compound & space group & case & experiment & theory & remark & result \\
\hline
Bi$_2$Hf$_3$RhZr$_3$ & P-62m, hexagonal & - & - & DFT-r2SCAN & - & quadrupole coupling size (Bi) 25.4 MHz; highest NQR line (Bi) 4.24 MHz \\
wurtz-kesterite Li$_2$S$_4$SnZn & - & conduction electrons & - & r²SCAN + SOC & - & highest power factor over relaxation time (with a coefficient of at least 100 microvolt per K, 300 K) 2.7 ×10¹⁰ W/(m K² s) \\
(10-11) Mg$_2$Sb$_2$Sr surface & P-3m1, trigonal & Mg termination above Sb, from the bulk band edges & - & DFT-HSE06 & - & surface ionization energy 4.02 eV \\
AuFePt$_4$ & P4/mmm, tetragonal & - & - & DFT-r2SCAN & - & absorption of a small sphere in water (400 to 700 nm) 14 μm²/μm³; absorption of a small sphere in water (700 to 1350 nm) 3.1 μm²/μm³ \\
Lu$_3$SSb$_2$ & P-3m1, trigonal & on the lattice of Sc3Sb2S & - & DFT-HSE06 & - & density of states within about 0.2 eV of the Fermi level 0.214 states/eV per atom \\
Bi$_2$Pd$_9$Sc & P4/mmm, tetragonal & - & - & DFT-r2SCAN & - & field gradient Vzz (Sc) 0.68 ×10²¹ V/m²; field gradient's asymmetry (Sc) 0.00; quadrupole coupling size (Sc) 3.61 MHz; highest NQR line (Sc) 0.774 MHz; field gradient Vzz (Bi) 7.97 ×10²¹ V/m²; field gradient's asymmetry (Bi) 0.00 \\
amorphous Hf76Ge24 oxide & - & - & - & DFT-r2SCAN & a learned potential made the glass & static dielectric constant 14.753 \\
Cu$_3$S$_2$Sn$_2$ & R-3m, rhombohedral & - & - & DFT (LDA) & - & density of states within about 0.2 eV of the Fermi level 0.413 states/eV per atom \\
BaGa$_2$LiN$_2$NaO$_2$ & P2/m, monoclinic & - & - & DFT (LDA) & - & net moment 0.00 μB per atom \\
H$_6$MnRbZn & P-6m2, hexagonal & - & - & r²SCAN shifted to the HSE06 gap & - & refractive index at 589 nm (across c) 3.73; refractive index at 589 nm (along c) 1.86 \\
Al$_6$Mg$_2$Rh & P-3m1, trigonal & - & - & DFT-r2SCAN & - & permittivity at 633 nm (ε1) -7.3; permittivity at 633 nm (ε2) 28 \\
Gd2NBr3 & P-1 & - & - & r²SCAN+rVV10 & - & bulk over shear modulus 2.50; longitudinal sound speed 3.05 km/s; transverse sound speed 1.56 km/s; mean sound speed 1.75 km/s; Debye temperature 175 K; minimum lattice thermal conductivity 0.39 W/(m K) \\
monoclinic gallium sesquioxide & - & pair made of substitutional Hf on the Ga site and substitutional In on the Ga site & - & DFT-HSE06 & shallow levels aren't counted & only stable charge 1 e \\
C$_7$H$_5$BrO$_2$ & C2/c, monoclinic & - & - & r²SCAN+rVV10 & - & volume 10.7 Å³ per atom \\
AlZn & R-3m, rhombohedral & - & - & DFT-r2SCAN & - & resistivity rise at 300 K 0.37 % per K; resistivity at 77 K 0.64 μΩ cm; resistivity of 8nm wire along best of three axes at 300 K 9.7 μΩ cm; current weighted mean free path at 300 K 17 nm; Drude lifetime at 300 K 11 fs; electronic thermal conductivity by Wiedemann Franz at 300 K 170 W/(m K) \\
BrCl$_5$Cs$_2$Si & I4mm, tetragonal & - & - & r²SCAN+rVV10 & - & electron density of states mass 0.59 m_e; effective density of conduction states at 300 K 1.1e+19 per cm³; distance to the next conduction band 3.17 eV; hole mass 2.3 m_e; hole density of states mass 3.9 m_e; effective density of valence states at 300 K 2e+20 per cm³ \\
Nb4MoSb4 & I4/m & - & - & DFT-r2SCAN & - & unscreened plasma energy of free electrons 2.46 eV; least unscreened plasma energy over polarisations 1.82 eV; lowest plasmon 19.30 eV; sunlight absorbed by an opaque piece 46 %; daylight through a 10 nm film 24 %; width of hyperbolic range 0.00 eV \\
Al$_2$Ca$_3$P$_4$ & C2/c, monoclinic & substitutional Si on the Al site & - & r²SCAN with HSE06 band edges & further charges may be stable & unpaired electrons (charge +1) 0.00; unpaired electrons (charge 0) 1 \\
ZnSn2O5 & Cmcm & electrons & - & HSE06 + SOC & - & Seebeck coefficient at 600 K (doping 1e+18 per cm³) -412 μV/K; Seebeck coefficient at 600 K (doping 1e+19 per cm³) -221 μV/K; Seebeck coefficient at 600 K (doping 1e+20 per cm³) -74 μV/K \\
VZn & P4/mmm, tetragonal & - & - & DFT-r2SCAN & - & field gradient Vzz (V) -0.86 ×10²¹ V/m²; field gradient's asymmetry (V) 0.00; quadrupole coupling size (V) 1.08 MHz; highest NQR line (V) 0.231 MHz; field gradient Vzz (Zn) -6.11 ×10²¹ V/m²; field gradient's asymmetry (Zn) 0.00 \\
La$_2$Pd$_3$RhSn$_2$ & P3m1, trigonal & - & - & DFT-r2SCAN & - & mean Bader basin volume (La) 21.5 Å³; mean Bader basin volume (Rh) 21.8 Å³; mean Bader basin volume (Pd) 21.5 Å³; mean Bader basin volume (Sn) 23.1 Å³ \\
Ni$_2$P$_2$Ti & P-3m1, trigonal & - & - & DFT-PBEsol & - & lowest optical phonon at the zone centre (negative if imaginary) 154.6 cm⁻¹; resistivity from phonons at 300 K (in the basal plane) 22.88 μΩ cm; resistivity from phonons at 300 K (along c) 18.64 μΩ cm; electron-phonon coupling constant λ 0.500; electrons' mean free path at 300 K 3.888 nm \\
MoSeTe & R3m, rhombohedral & -3% biaxial strain in the (0001) plane & - & DFT (LDA) & - & calculated smallest direct gap 1.300 eV \\
larnite (calcium orthosilicate) & - & - & density = 3.28 g/cm³ (larnite (β), measured specific gravity) & DFT-r2SCAN & - & energy above hull 14 meV/atom; cohesive energy 6.20 eV/atom; density 3.33 g/cm³ \\
O$_4$TiV$_2$ & Imma, orthorhombic & - & - & MACE-MPA-0 (machine-learned potential) & doubtful & lowest optical phonon at the zone centre (negative if imaginary) 147.6 cm⁻¹ \\
Nb$_3$RhS$_6$ & P-1, triclinic & - & - & DFT-r2SCAN & - & field gradient Vzz (Rh) -2.82 ×10²¹ V/m²; field gradient's asymmetry (Rh) 0.82 \\
Ag$_2$BaInPd & Imm2, orthorhombic & - & - & DFT-r2SCAN & - & elastic constant (C44) 19.5 GPa; elastic constant (C55) 18.5 GPa; elastic constant (C66) 8.6 GPa \\
Ca4In2Al & R-3m & - & - & DFT-r2SCAN & - & plasma frequency 2.80 eV; rms Fermi velocity 5.34 ×10⁵ m/s; resistivity times mean free path 33.8 ×10⁻¹⁶ Ω m²; lowest plasma frequency 2.35 eV; highest plasma frequency 3.01 eV; resistivity times mean free path along best axis 29.5 ×10⁻¹⁶ Ω m² \\
BiIrO$_6$Y & P-31c, trigonal & - & - & DFT-r2SCAN & - & shear modulus 55.6 GPa; Young's modulus 144 GPa; Poisson ratio 0.30; density 7.78 g/cm³; hydrostatic bulk modulus 108 GPa; universal anisotropy index 0.87 \\
C-H glass (31 at.% H, balance C, 2.816 g/cc) & - & - & - & r²SCAN+rVV10 & a learned potential made the glass & Young's modulus 572 GPa; mean coordination 3.80; mean bond length 1.501 Å; formation energy 0.345 eV/atom; pressure 33 GPa \\
Al$_4$SnTe$_7$ & Pmn2$_1$, orthorhombic & - & - & r²SCAN+rVV10 shifted to the HSE06 gap & - & refractive index at 589 nm (along a) 3.09; refractive index at 589 nm (along b) 3.05; refractive index at 589 nm (along c) 3.22 \\
C$_{15}$H$_9$ClO$_2$ & P-1, triclinic & - & - & r²SCAN+rVV10 & - & electron mass (at 4° from the normal to the ab plane) 3.0 m_e; electron mass (along [110]) 4.5 m_e; electron mass (at 5° from [1−10]) 20 m_e \\